Simulation summary

Within PBEsol+DMFT, the (100) facet of Y4CoAg (C2/c) (8.1 Å film) is found to have a Sommerfeld coefficient γ of 17.202 mJ/(mol K²).
Within PBEsol+DMFT, CsCl-type cobalt monosilicide (CoSi) (-2.25% biaxial strain in the (001) plane) is found to have a Sommerfeld coefficient γ of 8.422 mJ/(mol K²). In experiments on unstrained CoSi (B20, P213), the Sommerfeld coefficient is 1.1 mJ/(mol K²).
NbAu (P4/mmm) was studied in PBEsol+DMFT, where its Sommerfeld coefficient γ equals 4.908 mJ/(mol K²).
Within PBEsol+DMFT, a (110)-cut slab of Co2PtAl3 (about 8 Å thick (on the ordered crystal's own axes), with Ru for the outermost Al) is found to have a Sommerfeld coefficient γ of 65.64 mJ/(mol K²).